SrBiO3 (#148) was studied in r2SCAN, where its density of states at the Fermi level with spin-orbit coupling equals 0.07 per eV per atom.
hP12-tungsten diboride (#194) was studied in r2SCAN, where its density of states at the Fermi level with spin-orbit coupling equals 0.25 per eV per atom and its atomisation energy per atom including spin-orbit effects equals 6.97 eV/atom.
Within r2SCAN, Cu3SbS2 (#12) is found to have a density of states at the Fermi level with spin-orbit coupling of 0.51 per eV per atom.
Within r2SCAN, Au8GeSb2 (#12) is found to have a density of states at the Fermi level with spin-orbit coupling of 0.32 per eV per atom.
Within r2SCAN, Hf4Ta2Al3C3 (C2/c) is found to have a density of states at the Fermi level with spin-orbit coupling of 0.28 per eV per atom and an atomisation energy per atom including spin-orbit effects of 6.80 eV/atom.
Th6TcPb2 (#189) was studied in r2SCAN, where its density of states at the Fermi level with spin-orbit coupling equals 0.91 per eV per atom.
AgMn2Te4 (#227) was studied in r2SCAN+rVV10, where its density of states at the Fermi level with spin-orbit coupling equals 0.42 per eV per atom.
Within r2SCAN, Sc6As3TeSe2 (#12) is found to have a density of states at the Fermi level with spin-orbit coupling of 0.43 per eV per atom.
Within r2SCAN, LiPtCd2 (#225) is found to have a density of states at the Fermi level with spin-orbit coupling of 0.31 per eV per atom.
V6AuSi (Pm-3) was studied in r2SCAN, where its density of states at the Fermi level with spin-orbit coupling equals 0.86 per eV per atom.
Within r2SCAN+rVV10, SrPt3Bi3 (#176) is found to have a density of states at the Fermi level with spin-orbit coupling of 0.76 per eV per atom.
Sc3TiPt4 (I4/mmm) was studied in r2SCAN, where its density of states at the Fermi level with spin-orbit coupling equals 0.73 per eV per atom and its atomisation energy per atom including spin-orbit effects equals 5.81 eV/atom.